Calculated properties

Rb4GeSe4 (P42/nmc) | r2SCAN+rVV10 | unit-cell volume: 641.0 Å³ | number of formula units Z: 2